First-principles data

r2SCAN, for the best-conducting or the mean polarisation gives MoS$_{2}$Se$_{2}$ in R$\bar{3}$ (remark: above a zero of ε1 at 0.62 eV that is too damped to count) a lowest plasmon energy (best-conducting or mean polarization) of 7.06 eV.
r2SCAN+rVV10, for the best-conducting or the mean polarisation predicts that Ca$_{2}$Ag intermetallic in Pnma has a lowest plasmon energy (best-conducting or mean polarization) of 4.10 eV.
r2SCAN, for the best-conducting or the mean polarisation predicts that SrPtIn in Pnma (remark: above a zero of ε1 at 6.49 eV that is too damped to count) has a lowest plasmon energy (best-conducting or mean polarization) of 11.51 eV.
r2SCAN+rVV10, for the best-conducting or the mean polarisation gives Br$_{2}$CoSeTe in Pm (wavelength: 1064, thickness: 10) a lowest plasmon energy (best-conducting or mean polarization) of 4.80 eV.
r2SCAN, for the best-conducting or the mean polarisation gives PdAs (palladium arsenide) in Pm$\bar{3}$m (remark: above a zero of ε1 at 2.45 eV that is too damped to count) a lowest plasmon energy (best-conducting or mean polarization) of 18.55 eV.
r2SCAN+rVV10, for the best-conducting or the mean polarisation predicts that Li$_{4}$Y$_{3}$S$_{5}$ (lithium yttrium sulfide) in R$\bar{3}$m has a lowest plasmon energy (best-conducting or mean polarization) of 2.65 eV.
r2SCAN, for the best-conducting or the mean polarisation gives PdCuZn$_{2}$ intermetallic in Fm$\bar{3}$m a lowest plasmon energy (best-conducting or mean polarization) of 13.13 eV.
r2SCAN+rVV10, for the best-conducting or the mean polarisation predicts that Y3C in C2/m (wavelength: 633, thickness: 10) has a lowest plasmon energy (best-conducting or mean polarization) of 12.57 eV.
PBEsol, for the best-conducting or the mean polarisation predicts that MgPdPt3In3 in R-3m (wavelength: 633, thickness: 10) (remark: above a zero of ε1 at 3.92 eV that is too damped to count) has a lowest plasmon energy (best-conducting or mean polarization) of 13.57 eV.
r2SCAN, for the best-conducting or the mean polarisation predicts that SrGa$_{2}$Al$_{2}$ intermetallic in I4/mmm has a lowest plasmon energy (best-conducting or mean polarization) of 13.32 eV.
r2SCAN, for the best-conducting or the mean polarisation gives Sr2Sn3Bi3 in R-3m a lowest plasmon energy (best-conducting or mean polarization) of 13.02 eV.
PBEsol, for the best-conducting or the mean polarisation predicts that CaCu2Si in P63/mmc (wavelength: 555, thickness: 10) (remark: above a zero of ε1 at 3.50 eV that is too damped to count) has a lowest plasmon energy (best-conducting or mean polarization) of 12.83 eV.
r2SCAN, for the best-conducting or the mean polarisation predicts that Pd$_{5}$AlI$_{2}$ (palladium aluminum iodide) in I4/mmm has a lowest plasmon energy (best-conducting or mean polarization) of 15.22 eV.
r2SCAN, for the best-conducting or the mean polarisation gives CaIn2Sn2 in Cmmm a lowest plasmon energy (best-conducting or mean polarization) of 12.75 eV.
r2SCAN, for the best-conducting or the mean polarisation gives Nb$_{6}$PdSn intermetallic in Pm$\bar{3}$ (wavelength: 633, thickness: 10) a lowest plasmon energy (best-conducting or mean polarization) of 20.91 eV.
r2SCAN, for the best-conducting or the mean polarisation predicts that Sc2IrAu in Fm-3m (remark: above a zero of ε1 at 2.39 eV that is too damped to count) has a lowest plasmon energy (best-conducting or mean polarization) of 12.35 eV.